DFT results

Calculations on tetragonal samarium vanadium oxide (SmVO<sub>4</sub>) in I4<sub>1</sub>/amd with r²SCAN yield a B/G ratio of 2.84, a longitudinal sound velocity v<sub>L</sub> of 6.14 km/s, a shear-wave speed c<sub>s</sub> of 3.00 km/s, a mean acoustic wave velocity of 3.37 km/s, a T<sub>D</sub> of 417 K and a minimal lattice thermal conductivity (k<sub>min</sub>) of 1.2 W/(m·K). With r²SCAN+rVV10, we obtain for tetragonal calcium gallium telluride (CaGa<sub>2</sub>Te<sub>4</sub>) in I-4 a B/G ratio of 2.16, a longitudinal sound velocity v<sub>L</sub> of 2.78 km/s, a shear-wave speed c<sub>s</sub> of 1.49 km/s, a mean acoustic wave velocity of 1.66 km/s, a T<sub>D</sub> of 155 K and a minimal lattice thermal conductivity (k<sub>min</sub>) of 0.31 W/(m·K). With r²SCAN+U, we obtain for tetragonal aluminum chromium tin oxide (AlCrSnO<sub>6</sub>) in P4<sub>2</sub>nm a B/G ratio of 1.91, a longitudinal sound velocity v<sub>L</sub> of 8.37 km/s, a shear-wave speed c<sub>s</sub> of 4.65 km/s, a mean acoustic wave velocity of 5.18 km/s, a T<sub>D</sub> of 715 K and a minimal lattice thermal conductivity (k<sub>min</sub>) of 2.1 W/(m·K). With r²SCAN+U, we obtain for rhombohedral CeSc<sub>3</sub>(BO<sub>3</sub>)<sub>4</sub> in R32 a B/G ratio of 3.20, a longitudinal sound velocity v<sub>L</sub> of 7.74 km/s, a shear-wave speed c<sub>s</sub> of 3.63 km/s, a mean acoustic wave velocity of 4.09 km/s, a T<sub>D</sub> of 546 K and a minimal lattice thermal conductivity (k<sub>min</sub>) of 1.7 W/(m·K). With r²SCAN, we obtain for monoclinic Au<sub>3</sub>O<sub>2</sub>(CO<sub>3</sub>)<sub>2</sub> in P2<sub>1</sub>/c a B/G ratio of 2.78, a longitudinal sound velocity v<sub>L</sub> of 3.38 km/s, a shear-wave speed c<sub>s</sub> of 1.67 km/s, a mean acoustic wave velocity of 1.87 km/s, a T<sub>D</sub> of 233 K and a minimal lattice thermal conductivity (k<sub>min</sub>) of 0.65 W/(m·K). Calculations on monoclinic Ni<sub>3</sub>SnSe<sub>2</sub>S<sub>2</sub> in C2 with r²SCAN yield a B/G ratio of 2.64, a longitudinal sound velocity v<sub>L</sub> of 4.04 km/s, a shear-wave speed c<sub>s</sub> of 2.03 km/s, a mean acoustic wave velocity of 2.27 km/s, a T<sub>D</sub> of 251 K and a minimal lattice thermal conductivity (k<sub>min</sub>) of 0.62 W/(m·K). Calculations on hexagonal hafnium iron germanide (HfFeGe) in P-62m with r²SCAN (remark: metallic, and in good metals electrons carry most of the heat) yield a B/G ratio of 1.72, a longitudinal sound velocity v<sub>L</sub> of 4.87 km/s, a shear-wave speed c<sub>s</sub> of 2.79 km/s, a mean acoustic wave velocity of 3.10 km/s, a T<sub>D</sub> of 369 K and a minimal lattice thermal conductivity (k<sub>min</sub>) of 0.93 W/(m·K). Calculations on tetragonal hafnium palladium phosphide (HfPd<sub>7</sub>P<sub>2</sub>) in I4/mmm with r²SCAN (remark: metallic, and in good metals electrons carry most of the heat) yield a B/G ratio of 3.03, a longitudinal sound velocity v<sub>L</sub> of 4.96 km/s, a shear-wave speed c<sub>s</sub> of 2.38 km/s, a mean acoustic wave velocity of 2.67 km/s, a T<sub>D</sub> of 319 K and a minimal lattice thermal conductivity (k<sub>min</sub>) of 0.87 W/(m·K). Calculations on Ba2CaGa2 in R-3m with r²SCAN (remark: metallic, and in good metals electrons carry most of the heat) yield a B/G ratio of 2.11, a longitudinal sound velocity v<sub>L</sub> of 2.86 km/s, a shear-wave speed c<sub>s</sub> of 1.54 km/s, a mean acoustic wave velocity of 1.72 km/s, a T<sub>D</sub> of 158 K and a minimal lattice thermal conductivity (k<sub>min</sub>) of 0.31 W/(m·K). With r²SCAN+rVV10, we obtain for triclinic C<sub>3</sub>H<sub>6</sub>N<sub>8</sub>Na<sub>2</sub>O<sub>4</sub> in P-1 a B/G ratio of 2.85, a longitudinal sound velocity v<sub>L</sub> of 4.65 km/s, a shear-wave speed c<sub>s</sub> of 2.27 km/s, a mean acoustic wave velocity of 2.55 km/s, a T<sub>D</sub> of 350 K and a minimal lattice thermal conductivity (k<sub>min</sub>) of 1.1 W/(m·K). With r²SCAN+rVV10, we obtain for Fe4Te3Se in P1 a B/G ratio of 1.32, a longitudinal sound velocity v<sub>L</sub> of 2.80 km/s, a shear-wave speed c<sub>s</sub> of 1.72 km/s, a mean acoustic wave velocity of 1.89 km/s, a T<sub>D</sub> of 196 K and a minimal lattice thermal conductivity (k<sub>min</sub>) of 0.42 W/(m·K). Calculations on hexagonal zirconium chromium antimonide (Zr<sub>6</sub>CrSb<sub>2</sub>) in P-62m with r²SCAN (remark: metallic, and in good metals electrons carry most of the heat) yield a B/G ratio of 1.84, a longitudinal sound velocity v<sub>L</sub> of 5.08 km/s, a shear-wave speed c<sub>s</sub> of 2.85 km/s, a mean acoustic wave velocity of 3.17 km/s, a T<sub>D</sub> of 337 K and a minimal lattice thermal conductivity (k<sub>min</sub>) of 0.77 W/(m·K). Calculations on orthorhombic ZrRhAl intermetallic in Pnma with r²SCAN (remark: metallic, and in good metals electrons carry most of the heat) yield a B/G ratio of 3.60, a longitudinal sound velocity v<sub>L</sub> of 5.44 km/s, a shear-wave speed c<sub>s</sub> of 2.45 km/s, a mean acoustic wave velocity of 2.76 km/s, a T<sub>D</sub> of 318 K and a minimal lattice thermal conductivity (k<sub>min</sub>) of 0.86 W/(m·K). With r²SCAN+U, we obtain for rhombohedral cadmium chromium fluoride (CdCrF<sub>6</sub>) in R-3 a B/G ratio of 1.34, a longitudinal sound velocity v<sub>L</sub> of 3.30 km/s, a shear-wave speed c<sub>s</sub> of 2.02 km/s, a mean acoustic wave velocity of 2.23 km/s, a T<sub>D</sub> of 280 K and a minimal lattice thermal conductivity (k<sub>min</sub>) of 0.73 W/(m·K). Calculations on orthorhombic WNiIr intermetallic in Imm2 with r²SCAN (remark: metallic, and in good metals electrons carry most of the heat) yield a B/G ratio of 2.34, a longitudinal sound velocity v<sub>L</sub> of 5.32 km/s, a shear-wave speed c<sub>s</sub> of 2.78 km/s, a mean acoustic wave velocity of 3.10 km/s, a T<sub>D</sub> of 388 K and a minimal lattice thermal conductivity (k<sub>min</sub>) of 1.1 W/(m·K). With r²SCAN+U, we obtain for orthorhombic copper nickel oxide (Cu<sub>2</sub>NiO<sub>3</sub>) in Pmmn a B/G ratio of 2.08, a longitudinal sound velocity v<sub>L</sub> of 5.62 km/s, a shear-wave speed c<sub>s</sub> of 3.04 km/s, a mean acoustic wave velocity of 3.40 km/s, a T<sub>D</sub> of 472 K and a minimal lattice thermal conductivity (k<sub>min</sub>) of 1.4 W/(m·K).